Computed values

[rev-vdW-DF2] monoclinic AgPdZn3 (C2/c, No. 15), at 2.5 GPa: DOS near EF (about ±0.2 eV) = 0.282 states/eV per atom
[LDA] MgRhCo2C (P4/mmm), +0.75% biaxial strain in the (001) plane (remark: doubtful: the smearing may have much effect on the result): DOS near EF (about ±0.2 eV) = 0.923 states/eV per atom, spin polarization near EF = -19.83 %, maximum site-projected spin moment = 0.275 Bohr magnetons, E_MCA (positive: easy axis, negative: easy plane) = -0.006 meV per atom, MAE density (easy axis if positive) = -0.078 MJ/m³, orbital contribution to the magnetic moment of the most magnetic element = 0.003 Bohr magnetons
[LDA] hexagonal SnInSc4C2 (P-6m2, No. 187): DOS near EF (about ±0.2 eV) = 0.452 states/eV per atom
[r²SCAN] tetrataenite (NiFe), under uniaxial strain of +2.4% in the [001] direction, other dimensions fixed: DOS near EF (about ±0.2 eV) = 0.583 states/eV per atom, average electron speed at the Fermi level = 5.228 10⁵ m/s, spin polarization near EF = -51.48 %, maximum site-projected spin moment = 2.873 Bohr magnetons; vs expt.: unstrained Fe0.5Ni0.5 (alloy, Fm-3m): ordered moment = 2.54 μB (single crystal, for Fe, 300 K, disordered, neutron scattering)
[HSE] rhombohedral AgPd4 (R-3m, No. 166): DOS near EF (about ±0.2 eV) = 0.980 states/eV per atom
[PBEsol+U+D3(BJ)] GdSc2ZnN (P4/mmm): DOS near EF (about ±0.2 eV) = 0.739 states/eV per atom, spin polarization near EF = -24.24 %, G_VRH = 72.52 GPa, Young's modulus (Voigt–Reuss–Hill average) = 177.9 GPa, second-order elastic constant C11 = 210.1 GPa, second-order elastic constant C12 = 82.16 GPa
[HSE] Ge (Pm-3n) (remark: doubtful: the k-mesh, or the interpolation on it, may be too coarse): DOS near EF (about ±0.2 eV) = 0.396 states/eV per atom
[GGA-PBEsol] hexagonal NiRu5 (P-6m2, No. 187): DOS near EF (about ±0.2 eV) = 0.967 states/eV per atom, G_VRH = 175.4 GPa, Young's modulus (Voigt–Reuss–Hill average) = 444.9 GPa, second-order elastic constant C11 = 572.2 GPa, second-order elastic constant C12 = 203.9 GPa, second-order elastic constant C13 = 181.3 GPa
[OFR2] tetragonal Ni2RhMgC (P4/mmm, No. 123): DOS near EF (about ±0.2 eV) = 0.670 states/eV per atom
[r²SCAN] hexagonal Sn2Cr (P6222, No. 180), (0001) plane strained biaxially by +1.5%, remaining dimensions unchanged: DOS near EF (about ±0.2 eV) = 0.574 states/eV per atom, spin polarization near EF = 0.13 %, maximum site-projected spin moment = 3.969 Bohr magnetons
[GGA-PBEsol] tetragonal Bi2PbMg (P4/mmm, No. 123): DOS near EF (about ±0.2 eV) = 0.492 states/eV per atom, average electron speed at the Fermi level = 9.156 10⁵ m/s
[SCAN+rVV10] tetragonal RuCoCaGe2 (I-4m2, No. 119), under uniaxial strain of +2.4% in the [001] direction, other dimensions fixed: DOS near EF (about ±0.2 eV) = 0.573 states/eV per atom